Simulation summary

Q: What does r2SCAN with HSE06's shift give for melt-quenched amorphous (Al2O3)0.6(La2O3)0.4 (remark: a learned potential made the glass)?
A: The n at 633 nm is 1.844.

Task: estimate the r2SCAN with HSE06's shift result for melt-quenched amorphous 64.8ZnO·21.6SnO2·6.8Ga2O3·6.8In2O3 (remark: a learned potential made the glass).
Answer: n at 633 nm 2.058

Q: What does r2SCAN with HSE06's shift give for melt-quenched amorphous B32C15N25H28 (at.%, 1.753 g/cm3) (remark: a learned potential made the glass; this method failed a lab check: refractive index)?
A: The n at 633 nm is 1.912.

Task: estimate the r2SCAN with HSE06's shift result for melt-quenched amorphous Si81H19 (at.%, 2.291 g/cm3) (remark: a learned potential made the glass; this method failed a lab check: refractive index).
Answer: n at 633 nm 4.015

Q: What does r2SCAN with HSE06's shift give for melt-quenched amorphous Si64C9O9H18 (1.943 g/cm3) (remark: a learned potential made the glass; this method failed a lab check: refractive index)?
A: The n at 633 nm is 3.465.

Task: estimate the r2SCAN with HSE06's shift result for melt-quenched amorphous 70.1ZnO·29.9Ga2O3 (remark: a learned potential made the glass).
Answer: n at 633 nm 1.945

Q: What does r2SCAN with HSE06's shift give for melt-quenched amorphous Si54N46 (2.385 g/cm3) (remark: a learned potential made the glass; this method failed a lab check: refractive index)?
A: The n at 633 nm is 2.641.

Task: estimate the r2SCAN with HSE06's shift result for amorphous Sn48Zn37Ge15 oxide (remark: a learned potential made the glass).
Answer: n at 633 nm 2.036

Q: What does r2SCAN with HSE06's shift give for amorphous Zn42Sn32In26 oxide (remark: a learned potential made the glass)?
A: The n at 633 nm is 2.103.

Q: What does r2SCAN with HSE06's shift give for amorphous Si56N44 at 2.440 g/cm³ (remark: a learned potential made the glass; this method failed a lab check: refractive index)?
A: The n at 633 nm is 2.700.

Task: estimate the r2SCAN with HSE06's shift result for melt-quenched amorphous (SnO2)0.619(ZnO)0.276(In2O3)0.105 (remark: a learned potential made the glass).
Answer: n at 633 nm 2.097

Task: estimate the r2SCAN with HSE06's shift result for amorphous In34Zn34Ga32 oxide (remark: a learned potential made the glass).
Answer: n at 633 nm 2.033

Task: estimate the r2SCAN with HSE06's shift result for melt-quenched amorphous (In2O3)0.613(ZnO)0.387 (remark: a learned potential made the glass).
Answer: n at 633 nm 2.162

Q: What does r2SCAN with HSE06's shift give for melt-quenched amorphous Si28B54H18 (at.%, 1.640 g/cm3) (remark: a learned potential made the glass; this method failed a lab check: refractive index)?
A: The n at 633 nm is 2.853.

Task: estimate the r2SCAN with HSE06's shift result for melt-quenched amorphous 57ZnO·22SiO2·21SnO2 (remark: a learned potential made the glass).
Answer: n at 633 nm 1.886

Q: What does r2SCAN with HSE06's shift give for melt-quenched amorphous Si50N34H16 (at.%, 2.310 g/cm3) (remark: a learned potential made the glass; this method failed a lab check: refractive index)?
A: The n at 633 nm is 2.619.